Calculated properties

Within DFT (r2SCAN), tetragonal Ba1 Hg2 Sn2 (No. 136) is found to have a total magnetic moment per formula unit of 0.00 μB.